Computed values

formula; symmetry; functional; remark; result
CrMoAu10; C2/m; DFT (LDA); "doubtful; another spin order may be lower"; magnetic moment 3.41 μB/formula unit
Pd2SiS4; P4/nmm; rev-vdW-DF2; -; total spin moment 0.00 μB per formula unit
RuRhFe2P4 (ruthenium rhodium iron phosphide); Pm; DFT (r2SCAN); another spin order may be lower; net magnetic moment per formula unit 0.66 μB
intermetallic SrAu2Cd2; I4/mmm; DFT (r2SCAN); -; net magnetic moment 0.00 μB per formula unit